Calculated properties

Formula  Space group  Case  Theory  Remark  Result  observed
ordered Sr₀.₇₅Ca₀.₂₅S  Cmmm  -  r2SCAN+rVV10  -  rigidity modulus 37.6 GPa; elastic modulus 92.2 GPa; Poisson's ratio ν 0.23; calculated density 3.42 g cm⁻³; bulk modulus under hydrostatic loading 56.3 GPa; universal anisotropy index A^U 0.50  -
Ca2Pd3Ga4  Cmce  -  r²SCAN  -  real part of the dielectric function at 633 nm -12; imaginary dielectric function ε_2(633 nm) 13  -
Mg₃Rh₅  Cmmm  -  r²SCAN  -  minimum magnesium–rhodium bond distance d_min 2.63 Å; distance between nearest rhodium atoms 2.65 Å  -
MgI₂(0001) [P-3m1] on CsS(101) [Immm]  -  -  r2SCAN+rVV10  -  work of separation 0.149 J/m2; smallest cross-interface atomic separation 3.89 Å; dipole potential step across the interface 0.399 eV  -
Cu₃VTe₂Se₂  Cmm2  -  r²SCAN  -  highest linear electro-optical (Pockels) coefficient 1.01 pm/V; maximum n³r 27.6 pm/V; largest electro-optic n³r normalised to the permittivity along the field 2.76 pm/V  -
BaPtAs₂  Cm  -  r2SCAN+rVV10  -  enthalpy of formation -0.9 eV per atom  -
Sr2AgIn3  Cm  -  r²SCAN  -  superconducting critical temperature T_c at μ* = 0.10 0.52 K; superconducting critical temperature T_c at μ* = 0.16 0.00 K  -
(SbₓBi₁₋ₓ)₂Se₃ (x = 0.625)  Pnma  random solid solution  r2SCAN+rVV10  -  enthalpy of formation -0.3 eV per atom  -
HfZnPd₆  P4/mmm  -  PBEsol+DMFT  -  maximum long-time d-shell magnetic moment in the paramagnetic phase 0.043 Bohr magnetons; largest equal-time local magnetic moment of any d shell 0.557 Bohr magnetons; m*/m_band 1.015  -
Sc₂Au₃Zn  P-3m1  -  r²SCAN  -  plasma energy 4.14 eV; RMS Fermi velocity 4.94 ×10⁵ m/s; figure of merit ρ_0λ 15.1 ×10⁻¹⁶ Ω m²; lowest Drude plasma frequency 3.76 eV; highest plasma frequency ω_p in any direction 4.32 eV; resistivity–mean free path product along the best axis 13.9 ×10⁻¹⁶ Ω m²  -
Li₅TaO₅  C2/m  Ta on the Li site, Wyck. 4i, x/a = 0.29, y/b = 0, z/c = 0.15  r2SCAN with HSE06 band edges  further charges may be stable  spectral width of the emission at room temperature (h⁺ capture, initial q = +3) 0.73 eV  -
Ga₄N₂AsSb  Pmm2  -  HSE  -  enthalpy of formation 0.0 eV per atom  -
Y₄PAsSb₂  P2/m  -  r²SCAN  -  near-Fermi-level density of states (DOS, window half-width ≈ 0.2 eV) 0.113 states/eV per atom  -
PoSe₂  C2/m  -  HSE06+D3  -  computed smallest direct gap 0.92 eV; calculated density 7.50 g cm⁻³; E_hull (compound itself excluded from the hull) 42 meV per atom  -
LaMg₂NbN₄  Pmn2₁  -  r²SCAN  -  upper limit of the phonon spectrum 823 cm-1; highest LO phonon frequency at Γ 823 cm-1; average phonon frequency 368 cm-1; Debye temp. (from avg. phonon frequency) 707 K; largest gap in the phonon spectrum 38 cm-1; E_ZPE 68.5 meV per atom  -
ordered In₀.₇₅Ga₀.₂₅Se  R3m  (0001) plane strained biaxially by +3%  rVV10  -  frequency of the lowest Γ-point optical mode (negative values denote imaginary frequencies) 20.09 cm-1  -
Y4LaAl5  P4/mmm  -  r2SCAN+rVV10  -  computed electronic band gap 0.0 eV  -
Y2Sb  I4/mmm  -  r2SCAN+rVV10  -  wavelength of the dip in R(λ) 550 nm; R at the reflectance dip 33 %  -
LiCd₂AlO₄  I-42m  -  GGA-PBEsol  -  frequency of the lowest Γ-point optical mode (negative values denote imaginary frequencies) 108.5 cm-1; relative permittivity ε_r (electronic contribution, averaged over directions) 4.146; orientationally averaged refractive index in the long-wavelength limit 2.036  -
Pnma ZrPtGe(001) on I4/mcm CoSn2(101)  -  -  r2SCAN+rVV10  -  work of separation 2.23 J/m2; smallest cross-interface atomic separation 2.48 Å; work function difference (ZrPtGe minus CoSn₂) 0.161 eV  -
elpasolite Cs₂NaPuCl₆  -  -  r2SCAN+U  -  enthalpy of formation -2.4 eV per atom  formation enthalpy = -548 kcal/mol (298 K)
Mn₃Co₈Si₅  Pm-3m  j: 0.3, double counting: fixed, bands: pbesol, kelvin: 600  PBEsol+DMFT at 600 K with J = 0.3 eV and a fixed double counting, paramagnetic  -  energy gap from paramagnetic DMFT 0.0 eV; largest long-lived local moment of the paramagnet along a single axis from dynamical mean-field theory 1.86 Bohr magnetons; largest DMFT instantaneous local moment m_inst along the spin quantisation axis 2.40 Bohr magnetons  -
RhIrCu  P6₃mc  -  r²SCAN  -  density of states at the Fermi level with spin-orbit coupling 0.85 per eV per atom; atomisation energy per atom including spin-orbit effects 5.13 eV per atom  -
Ti₄Zn₅Ga  C2/m  -  r²SCAN  -  volume 15 Å³/atom  -